DFT results

Si4 Sn1 (R3m); PBE; cell volume V (hexagonal axes, 30 atoms): 708.5 Å³
B3 AlSb; PBEsol+SOC; cell volume V (8 atoms): 234.8 Å³; volume per atom: 29.35 Å³
Pb4 S1 Se2 Te1 (Cmmm); LDA; cell volume V: 441.1 Å³; number of formula units Z: 2
Pd1 Zn4 Zr5 (P4/mmm); r²SCAN; cell volume V: 184.1 Å³; number of atoms in the cell: 10
Hg5 S2 Se2 Te1 (R3m); r²SCAN; cell volume V (hexagonal axes): 877.5 Å³; number of formula units Z: 3; volume per atom: 29.25 Å³
B1 Fe4 Tm1 (P6/mmm); r²SCAN; cell volume V (12 atoms): 153.8 Å³; volume per atom: 12.82 Å³
Ag1 Al1 Cd1 Mn1 O4 (I-4); mBEEF; cell volume V: 221.3 Å³; number of atoms in the cell: 16
Hg1 Mg1 Sc2 (Fm-3m); r²SCAN; cell volume V (16 atoms): 349.3 Å³; volume per atom: 21.83 Å³